Computed values

formula; space group; method; remark; result
Ti2CuGa; No. 123; r2SCAN; -; cell volume (4 atoms) 59.72 Å³
hexagonal WSi2; No. 181; r2SCAN+D3(BJ); -; "unit cell volume 118.4 Å³; number of atoms in the cell 9"
NaEuPt2P2; P63/mmc; r2SCAN; -; unit cell volume (12 atoms) 243.8 Å³
Pt4S3SeTe4; P3m1; rev-vdW-DF2; -; cell volume (12 atoms) 264.1 Å³
L12 TiCo3; Pm-3m; LDA; doubtful; "volume of the unit cell 42.55 Å³; number of formula units Z 1; volume per atom 10.64 Å³"
Ca2CrWO6; No. 14; r2SCAN; -; "unit cell volume 225.2 Å³; number of formula units Z 2; volume per atom 11.26 Å³"
Y3Lu3Al2O2; No. 69; MACE-MPA-0 (machine-learned potential); -; "conventional cell volume 835.1 Å³; number of atoms in the cell 40"
In8N7As; No. 8; SevenNet-l3i5 (machine-learned potential); -; "unit-cell volume 557.5 Å³; number of atoms in the cell 32"
K4Ba8SbAs3O4; No. 1; r2SCAN+rVV10; -; "volume of the conventional unit cell 588.2 Å³; number of formula units Z 1"
Ta2Mo4C3; No. 8; PET-OMat-S (machine-learned potential); -; "unit cell volume 234.8 Å³; number of formula units Z 2; volume per atom 13.05 Å³"
AgAl3AsPS2; No. 26; r2SCAN; -; "unit cell volume 344.5 Å³; number of atoms in the cell 16"
Hf5ZrSe3; No. 146; rVV10; -; "conventional cell volume (hexagonal axes) 588.8 Å³; number of atoms in the cell 27"
SrPbZrTiO6; No. 25; PBE; -; "cell volume V 138.9 Å³; number of formula units Z 1; volume per atom 13.89 Å³"
Ti2WGe2; No. 127; PET-OMat-S (machine-learned potential); -; "unit-cell volume 157.2 Å³; number of formula units Z 2"
Ir3Sn2Sb; No. 189; r2SCAN; -; "volume of the conventional unit cell (6 atoms) 119.9 Å³; volume per atom 19.98 Å³"
Ti4ZnN2; No. 194; r2SCAN; -; "volume of the conventional unit cell 179.1 Å³; number of formula units Z 2"